DFT results

r2SCAN+U gives AuV2O6 [P-1] a total magnetic moment of 0.00 μB/formula unit. DFT-r2SCAN predicts that CdPtSr [Pnma, No. 62] has a M_tot per f.u. of 0.00 Bohr magnetons. DFT-r2SCAN gives Na3PtAg2Sn3 [P-62m] a total magnetic moment of 0.00 μB per formula unit. r2SCAN+U gives Rb4AgNp3O12 [Im-3m] a net moment per formula unit of 0.00 μB. r2SCAN+U predicts that RbMnF4 [P21/c] (remark: the magnetic order is undecided) has a total magnetic moment per formula unit of 4.00 μB. DFT-r2SCAN gives HfIr6Ta [P4/mmm, No. 123] a net moment per formula unit of 0.00 μB. r2SCAN+rVV10 gives L12 Pt3V a net magnetic moment of 1.31 μB per formula unit. DFT-PBE predicts that Be2Cu7Si7Y4 [P1, No. 1] has a total magnetic moment of 0.00 μB per formula unit. r2SCAN+rVV10 gives Mn2Sb2Te5 [P-3m1] a magnetic moment of 0.00 μB/formula unit. DFT-r2SCAN gives Be2RhZr [Fm-3m, No. 225] a magnetic moment of 0.00 μB per formula unit. DFT-r2SCAN gives La2ZnIrO6 [P21/c] (remark: the magnetic order is undecided) a magnetic moment of 1.0 μB/formula unit. DFT-r2SCAN predicts that Pb3Te4 [R-3m, No. 166] has a magnetic moment per formula unit of 0.00 μB. r2SCAN-L predicts that pyrite FeS2 [Pa-3] has a magnetic moment of 0.00 μB/formula unit. r2SCAN+U gives CsO7P2V [P21/c, No. 14] a net moment per formula unit of 2.00 μB. DFT-r2SCAN predicts that Fe13Mn3 [Amm2, No. 38] has a total magnetic moment of 36.69 μB/formula unit. DFT-PBE predicts that Co2FeNi [P4/mmm, No. 123] has a total spin moment of 6.48 μB per formula unit. r2SCAN+U predicts that CaCo3Rh4O12 [Im-3] has a total magnetic moment of 0.00 μB/formula unit. DFT-PBE predicts that Mn3Co3Si2 [Im-3m] has a total spin moment of 0.00 μB per formula unit. r2SCAN+U gives AcCr(PO4)2 [P-3] a net magnetic moment of 3.0 μB/formula unit. DFT-r2SCAN gives Cu5Si [C2/m] a total spin moment of 0.00 μB/formula unit. DFT-r2SCAN predicts that BaS2 [C2/c] has a magnetic moment of 0.00 μB per formula unit. r2SCAN+rVV10 gives Y(O2)F [P-421m] a net moment of 0.00 μB/formula unit. N12 predicts that Li2O3Re [R-3c, No. 167] (remark: not the ground state) has a net magnetic moment of 0.72 μB per formula unit. r2SCAN+U gives Mn3O6Ta [P1, No. 1] a net moment of 4.0 μB/formula unit.